Calculated properties

crystal  space group  theory  remark  magnetic moment [μB per formula unit]
sodium uranium titanium oxide (Na$_2$UTiO$_6$)  P2$_1$/c, no. 14  r2SCAN meta-GGA  -  0.00
Ga$_4$Se$_3$S  P6$_3$mc, no. 186  r2SCAN+rVV10  -  0.00
Ag39Te4  P-42m  r2SCAN+rVV10  -  0.00
Sc2Fe3Ru  P63/mmc  r2SCAN meta-GGA  -  6.25
RbPS$_2$  Imma, no. 74  HSE06+D3  -  0.00
V$_4$Sb$_2$H  I4/mmm, no. 139  DFT (PBEsol)  -  0.00
LiS·H$_2$O  Immm, no. 71  r2SCAN meta-GGA  -  0.00
MnPd2PtO6  Cmmm  r2SCAN+rVV10  another spin order may be lower  4.64